First-principles data

At the r2SCAN+rVV10 level, AgTe4Ti2 (No. 2) shows an elastic constant (C24) of -0.3 GPa, an elastic constant (C25) of 0.0 GPa, an elastic constant (C26) of 1.3 GPa, an elastic constant (C34) of -1.9 GPa, an elastic constant (C35) of 0.4 GPa and an elastic constant (C36) of -0.8 GPa.